Simulation summary

With DFT-PBEsol, we obtain for cubic ZrS2 (Pa-3, no. 205) a volume of the unit cell of 246.7 Å³ and a number of atoms in the cell of 12.